{"formula": "monoclinic AgTaS3", "sg": "P2_1/m", "xc": "r2SCAN+rVV10 shifted to the HSE06 gap", "computed onset above band gap [eV]": 0.10, "onset of direct absorption at 10 per μm [eV]": 1.51, "direct absorption at 589 nm [per μm]": 24, "efficiency of an ideal solar cell 0.5 μm thick by direct absorption [%]": 21.7}
{"formula": "cubic BaW4O12", "sg": "Im-3m", "xc": "r2SCAN+U", "absorption of a small sphere in water (400 to 700 nm) [μm²/μm³]": 2.3, "absorption of a small sphere in water (700 to 1350 nm) [μm²/μm³]": 45}
{"formula": "monoclinic Ba3Al2S6", "sg": "C2/c", "case": "(001) face, terminated by Ba over S, from the bulk band edges", "xc": "HSE06", "surface ionization energy [eV]": 5.65}
{"formula": "BaCuPTe4", "sg": "I-4", "xc": "r2SCAN", "remark": "doubtful: the gap is so narrow that the bands may be inverted", "hole mass (harmonic mean over directions) [m_e]": 0.356}
{"formula": "rhombohedral Zn15Ti16RuO48", "sg": "R3", "case": "start: r²SCAN", "xc": "GW (G0W0 from r2SCAN)", "computed band gap [eV]": 2.39}
{"formula": "monoclinic Li5IrO5", "sg": "C2/m", "xc": "r2SCAN", "nearest neighbours (Li–O) [Å]": 1.92, "nearest neighbours (Ir–O) [Å]": 1.94}
{"formula": "cubic TiFeNiGa", "sg": "F-43m", "xc": "r2SCAN", "net magnetic moment [μB per atom]": 0.00}
{"formula": "orthorhombic Sr2MgBiP", "sg": "Cmc2_1", "xc": "r2SCAN+rVV10", "remark": "without LO-TO splitting", "highest zone-center phonon frequency [cm⁻¹]": 276}
{"formula": "hexagonal Ti4ZnAlO2", "sg": "P-6m2", "xc": "r2SCAN", "plasma frequency [eV]": 2.03, "rms Fermi velocity [×10⁵ m/s]": 2.45, "resistivity times mean free path [×10⁻¹⁶ Ω m²]": 30.6, "lowest plasma frequency [eV]": 1.46, "highest plasma frequency [eV]": 2.26, "resistivity times mean free path along best axis [×10⁻¹⁶ Ω m²]": 25.0}
{"formula": "triclinic C36H26N8", "sg": "P-1", "xc": "r2SCAN+rVV10", "energy above hull [meV/atom]": 199, "cohesive energy [eV/atom]": 5.36, "density [g/cm³]": 1.44}
{"formula": "BeGeP2", "sg": "I-42d", "case": "Pm on Ge's site", "xc": "r2SCAN with HSE06 band edges", "emission width at 300 K (electron capture at charge 0) [eV]": 0.33}
{"formula": "trigonal Co6NiSn2Si2", "sg": "P3m1", "xc": "SevenNet-l3i5 (machine-learned potential)", "formation energy [eV per atom]": -0.22}
{"formula": "TiRuO4", "sg": "Cmmm", "xc": "r2SCAN", "bulk modulus [GPa]": 252}
{"formula": "orthorhombic MgZnAl4", "sg": "Pmmm", "xc": "r2SCAN", "field gradient Vzz (Mg) [×10²¹ V/m²]": -0.31, "field gradient's asymmetry (Mg)": 0.96, "quadrupole coupling size (Mg) [MHz]": 1.51, "highest NQR line (Mg) [MHz]": 0.403, "field gradient Vzz (Zn) [×10²¹ V/m²]": 1.81, "field gradient's asymmetry (Zn)": 0.83}
{"formula": "VCo2Ni", "sg": "R-3m", "case": "(0001) surface, ending in 3 Co over V and, on the other side, ending in VNi3 over 3 Co", "xc": "r2SCAN", "mean surface energy [J/m²]": 2.37, "mean tensile surface stress averaged over directions [N/m]": 1.2}
{"formula": "monoclinic lead aluminate", "sg": "P2_1", "xc": "r2SCAN", "bulk modulus [GPa]": 78}
{"formula": "LaZr2F11", "sg": "Ibam", "xc": "r2SCAN shifted to the HSE06 gap", "onset of direct absorption at 1 per μm [eV]": 8.63, "computed onset above band gap [eV]": 0.32, "onset of direct absorption at 10 per μm [eV]": 8.93, "direct absorption at 589 nm [per μm]": 0.00, "efficiency of an ideal solar cell 0.5 μm thick by direct absorption [%]": 0.0}
{"formula": "rhombohedral In2Nb6VCl18", "sg": "R-3", "xc": "r2SCAN+U", "remark": "without LO-TO splitting", "highest zone-center phonon frequency [cm⁻¹]": 367}
{"formula": "monoclinic RaTeF", "sg": "C2/m", "xc": "r2SCAN+rVV10", "formation energy [eV per atom]": -2.73}
{"formula": "monoclinic Au2AgZn", "sg": "Pm", "xc": "r2SCAN", "lowest optical phonon at the zone centre (negative if imaginary) [cm⁻¹]": 22.79}
{"formula": "monoclinic pentavanadium octasulfide", "sg": "C2/m", "case": "(11-1) face, terminated by S over S and V, from the bulk band edges", "xc": "HSE06", "surface electron affinity [eV]": 5.16}
{"formula": "tetragonal BaSr3Pd", "sg": "I4mm", "xc": "OFR2", "formation energy [eV per atom]": -0.27}
{"formula": "tetragonal CaIrZnSi2", "sg": "I-4m2", "xc": "r2SCAN", "states at the Fermi level per eV per atom of its element (Ca 3d)": 0.41, "states at the Fermi level per eV per atom of its element (Ir 5d)": 0.85, "states at the Fermi level per eV per atom of its element (Zn 3d)": 0.027, "states at the Fermi level per eV per atom of its element (Si 3p)": 0.39}
{"formula": "tetragonal CdGaBO4", "sg": "I-4", "xc": "r2SCAN", "electrons per atom (filled shells, Cd 4d)": 9.9, "band centre from the valence band top (filled shells, Cd 4d) [eV]": -6.15, "electrons per atom (filled shells, Ga 4s)": 0.5, "band centre from the valence band top (filled shells, Ga 4s) [eV]": -6.20, "electrons per atom (filled shells, Ga 4p)": 0.8, "band centre from the valence band top (filled shells, Ga 4p) [eV]": -3.84}